Calculated properties

formula, symmetry, method, result
L12 MnPt₃, -, PET-OMat-S (machine-learned potential), volume of the unit cell 60.35 Å³; number of atoms in the cell 4
PrAcN₂, Cmmm, r2SCAN, cell volume 385.8 Å³; number of formula units Z 4; volume per atom 24.11 Å³
TiMn₄BeGa₂, R3m, r2SCAN, "conventional cell volume (hexagonal axes, Z = 3) 329.5 Å³"
langasite-type La₃Ga₅SnO₁₄, -, PET-OMAD-S (machine-learned potential), cell volume V (Z = 1) 312.2 Å³; volume per atom 13.57 Å³
orthorhombic SiP, -, HSE06+D3, cell volume 925.9 Å³; number of formula units Z 24
Al4Sb2Te2Se, Cc, r2SCAN+rVV10, unit-cell volume 1067 Å³; number of atoms in the cell 36
zinc-blende MgO, -, r2SCAN, conventional cell volume 94.66 Å³; number of formula units Z 4
Mn₂CoNi, P2/m, PBEsol, unit-cell volume 40.68 Å³; number of atoms in the cell 4
ordered Mg₀.₅Cd₀.₅F₂, Cmmm, PBE, volume of the unit cell (12 atoms) 162.9 Å³
AuCu4Pd, F-43m, PET-OMat-S (machine-learned potential), cell volume V 321.7 Å³; number of formula units Z 4; volume per atom 13.40 Å³
Cr3Si-type V₃Pt, -, HSE06, volume of the unit cell 108.1 Å³; number of atoms in the cell 8
YPtSn, F4̄3m, r2SCAN, cell volume V 289.9 Å³; number of formula units Z 4
YZn₂Ga₂, P4/nmm, SevenNet-0 (machine-learned potential), cell volume (Z = 2) 185.5 Å³; volume per atom 18.55 Å³
Ba₂SbCl, Pnma, r2SCAN+rVV10, cell volume 626.1 Å³; number of atoms in the cell 16
CaBe₃O₄, P6̄2c, r2SCAN, cell volume (Z = 2) 155.8 Å³; volume per atom 9.740 Å³
rock-salt SrS, Fm3̄m, PBE, cell volume V (8 atoms) 222.8 Å³
LaSnF₇, Pmmn, r2SCAN+rVV10, conventional cell volume (18 atoms) 246.6 Å³
CuIn8Ga7Al16O48, P2, HSE06, volume of the conventional unit cell (Z = 1) 927.2 Å³
Mn₂FeVO₆, R3, r2SCAN+U, cell volume (hexagonal axes) 315.3 Å³; number of formula units Z 3; volume per atom 10.51 Å³
Rb3Bi2, C2/c, SevenNet-0 (machine-learned potential), unit-cell volume (20 atoms) 962.6 Å³
Pb₃Zn₃Te₄Se₂, P1, optB88-vdW, unit-cell volume 394.4 Å³; number of formula units Z 1
Sb(BF₄)F₄, P2₁/c, r2SCAN+rVV10, unit cell volume (Z = 4) 548.0 Å³
Sc₂ZrTlP₂S₂, P6₃/mmc, r2SCAN, cell volume V (Z = 2) 333.0 Å³; volume per atom 20.81 Å³
Al₄PAs₂Sb, R3m, PBEsol, "unit cell volume (hexagonal axes, 24 atoms) 570.4 Å³; volume per atom 23.77 Å³"